{"formula": "Sc6GeP2S3", "sg": "C2/m", "xc": "r2SCAN meta-GGA", "elastic constant (C46) [GPa]": -9.0}